Simulation summary

According to r2SCAN+U, bismuth aluminum chromium oxide (Bi2AlCrO6) [R3] has an energy above hull of 39 meV/atom, a density of 8.52 g/cm³ and a formation energy with spin-orbit coupling of -2.006 eV/atom.

At the r2SCAN+rVV10 level, sodium actinium plutonium selenide (Na3Ac2PuSe6) [C2/m] shows an energy above hull of 7 meV/atom, a cohesive energy of 4.50 eV/atom, a density of 5.96 g/cm³ and a formation energy with spin-orbit coupling of -1.905 eV/atom.

At the r2SCAN+U level, Cu3MgMn4O12 [Im-3] shows an energy above hull of 66 meV/atom and a density of 5.67 g/cm³.

At the r2SCAN+U level, strontium cobalt tungstate [P21/c] shows an energy above hull of 0.0 meV/atom and a density of 6.83 g/cm³.

At the r2SCAN+rVV10 level, C10H17N3PbS2 [P-1] shows an energy above hull of 140 meV/atom, a cohesive energy of 4.39 eV/atom, a density of 2.34 g/cm³ and a formation energy with spin-orbit coupling of -0.121 eV/atom.

At the r²SCAN level, SrPdIO6 [C2] shows an energy above hull of 11 meV/atom, a cohesive energy of 3.80 eV/atom, a density of 5.35 g/cm³ and a formation energy with spin-orbit coupling of -1.105 eV/atom.

At the r2SCAN+rVV10 level, C14H16AlNS2 [P-1] shows an energy above hull of 232 meV/atom, a cohesive energy of 4.74 eV/atom and a density of 1.37 g/cm³.

According to r2SCAN+rVV10, cerium yttrium selenide (CeYSe2) [R-3m] has an energy above hull of 0.0 meV/atom, a cohesive energy of 5.62 eV/atom and a density of 6.36 g/cm³.

According to r²SCAN, lanthanum yttrium vanadium oxide (LaY3V4O16) [C222] has an energy above hull of 9 meV/atom, a cohesive energy of 6.63 eV/atom and a density of 4.35 g/cm³.

According to r2SCAN+rVV10, Tl2TeS3 [Pnma] has an energy above hull of 0.0 meV/atom, a cohesive energy of 3.02 eV/atom, a density of 6.44 g/cm³ and a formation energy with spin-orbit coupling of -0.229 eV/atom.

At the r2SCAN+U level, LaMnO4 [P21/c] shows an energy above hull of 61 meV/atom and a density of 5.21 g/cm³.

According to r2SCAN+U+rVV10, CoW2Cl10 [Cc] has an energy above hull of 18 meV/atom and a density of 4.09 g/cm³.

According to r2SCAN+U+rVV10, Ti2BrCl3 [Pmn21] has an energy above hull of 4 meV/atom and a density of 3.22 g/cm³.

According to r2SCAN+U, thallium iron fluoride (TlFeF3) [Cmmm] has an energy above hull of 0.0 meV/atom, a density of 7.21 g/cm³ and a formation energy with spin-orbit coupling of -2.275 eV/atom.

According to r²SCAN, Ti2Fe3As2 [R3m] has an energy above hull of 227 meV/atom, a cohesive energy of 4.54 eV/atom and a density of 7.63 g/cm³.

According to r2SCAN+U+rVV10, rubidium indium titanium chloride (Rb2InTiCl6) [P21/c] has an energy above hull of 34 meV/atom and a density of 3.07 g/cm³.

According to r2SCAN+rVV10, GdHIF [R-3m] has an energy above hull of 41 meV/atom, a cohesive energy of 4.50 eV/atom, a density of 6.67 g/cm³ and a formation energy with spin-orbit coupling of -2.252 eV/atom.

At the r2SCAN+rVV10 level, barium beryllium zirconium sulfide (Ba2BeZrS5) [Cmc21] shows an energy above hull of 56 meV/atom, a cohesive energy of 5.27 eV/atom and a density of 4.09 g/cm³.

According to r²SCAN, Na3Bi(AsO4)(BO3) [P21/m] has an energy above hull of 26 meV/atom, a cohesive energy of 4.54 eV/atom, a density of 4.38 g/cm³ and a formation energy with spin-orbit coupling of -1.851 eV/atom.

At the r²SCAN level, Mg2(BO3)F [Pnma] shows an energy above hull of 4 meV/atom, a cohesive energy of 5.82 eV/atom and a density of 3.09 g/cm³.

According to r²SCAN, NaCaBeSi2O6F [P212121] has an energy above hull of 0.0 meV/atom, a cohesive energy of 6.00 eV/atom and a density of 2.98 g/cm³. In experiments on it, the density is 2.96 g/cm³ (leucophane, single crystal).

According to r²SCAN, β-sodium acid sulfate has an energy above hull of 0.0 meV/atom, a cohesive energy of 4.15 eV/atom and a density of 2.42 g/cm³. Experiment gives NaHSO4 (P-1) a cohesive energy of 651.4 kcal/mol, or 4.035 eV per atom (standard atomization enthalpy). Experiment gives NaHSO4 (triclinic, P-1) a density of 2435 kg/m³ (293 K).

At the r2SCAN+U level, NaBiNiO4 [Imma] shows an energy above hull of 24 meV/atom, a density of 6.38 g/cm³ and a formation energy with spin-orbit coupling of -1.239 eV/atom.

At the r²SCAN level, LiUVO6 [P-1] shows an energy above hull of 0.0 meV/atom, a cohesive energy of 6.06 eV/atom, a density of 4.51 g/cm³ and a formation energy with spin-orbit coupling of -2.884 eV/atom.